DFT results

Crystal & Space group & Theory & Result \\
\hline
Ba₁₂Pd₅Au & C2/m & r2SCAN+rVV10 & NN Ba–Pd separation 3.14 Å; NN Ba–Au separation 3.23 Å \\
K2Pt(CN)4 & Pccn & r²SCAN & NN C–N separation 1.16 Å; NN Pt–C separation 1.98 Å; NN K–N separation 2.80 Å \\